Mg₃WN₃ in Cmcm was studied in OFR2, where its cell volume (Z = 4) equals 318.0 Å³.
Cr₂Rh₉Cu in P4/mmm was studied in r2SCAN meta-GGA, where its cell volume (12 atoms) equals 161.4 Å³ and its volume per atom equals 13.45 Å³.
CoNi₈ in I4/mmm was studied in r²SCAN+rVV10, where its cell volume equals 187.4 Å³, its number of formula units Z equals 2 and its volume per atom equals 10.41 Å³.
Ba₃SiO₅ (tribarium silicate) in I4/mcm was studied in HSE06 hybrid DFT, where its cell volume (36 atoms) equals 599.8 Å³ and its volume per atom equals 16.66 Å³.
SnSi5 in P-3m1 was studied in LAK, where its cell volume equals 270.5 Å³ and its number of formula units Z equals 2.
PtAl₇ in Pmmm was studied in EAM (force field), where its cell volume equals 127.6 Å³ and its number of formula units Z equals 1.
SnPb2CdS4 in P4/mmm was studied in BLYP, where its cell volume equals 218.1 Å³ and its number of formula units Z equals 1.
Ga₂PAs in Pmn2₁ was studied in MS-B86bl, where its cell volume equals 175.1 Å³, its number of formula units Z equals 2 and its volume per atom equals 21.88 Å³.
PtAlO₄ in Cmmm was studied in r2SCAN meta-GGA, where its cell volume equals 118.8 Å³ and its number of formula units Z equals 2.
LaPd₂Al₂ in P4/nmm was studied in r2SCAN meta-GGA, where its cell volume (10 atoms) equals 197.2 Å³.
Within r2SCAN meta-GGA, In₄As₃Sb in P4̄3m is found to have a cell volume of 241.4 Å³ and a number of formula units Z of 1.
Ca₂CoCuO₄ in Cmmm was studied in r2SCAN meta-GGA (remark: doubtful), where its cell volume equals 190.3 Å³ and its number of formula units Z equals 2.